Computed values

Q: What does r2SCAN meta-GGA give for Na2TeO4 (sodium tellurate(VI)) (#60)?
A: The electron mass parallel to the c-axis is 0.44 m_0, the me* along b is 0.50 m_0 and the effective electron mass in the a direction is 0.74 m_0.

Task: estimate the r2SCAN meta-GGA result for TlNiPu2S4 (Cmcm).
Answer: Tl 6s electron count per atom (filled states) 1.9, occupied Tl 6s band centre relative to EF -5.05 eV, Tl 6p electron count per atom (filled states) 0.8, Ni 3d electron count per atom (filled states) 8.7, occupied Ni 3d band centre relative to EF -1.87 eV and Pu 6d electron count per atom (filled states) 2.1

Task: estimate the r2SCAN meta-GGA result for B2 RhIn.
Answer: density of states at the Fermi level 0.64 per eV per atom

Task: estimate the MACE-MPA-0 (machine-learned potential) result for Ir2CoAl4 intermetallic (#166).
Answer: average volume per atom 14.6 Å³ per atom

Task: estimate the r2SCAN meta-GGA result for Ca3Zn2In2 intermetallic (#65).
Answer: hyperbolic spectral bandwidth Δ(ħω) 0.00 eV and mean imaginary dielectric constant ε₂ due to interband transitions at wavelengths of 800 to 2500 nm 26

Q: What does r²SCAN+D3(BJ) give for C4H9NO2Se (#2) (remark: doubtful)?
A: The average electron effective mass is 2.10 m_0.

Q: What does r2SCAN meta-GGA give for 6H-perovskite NaBa3Ir2O9?
A: The electric field gradient Vzz at Na is 0.166 ×10²¹ V/m², the η of the EFG at Na is 0.00, the Na NQCC (absolute value) is 0.417 MHz and the frequency of the uppermost Na NQR line is 0.209 MHz.

Q: What does r²SCAN+rVV10 give for As2TeSe6 (#12)?
A: The formation enthalpy is 0.00 eV per atom.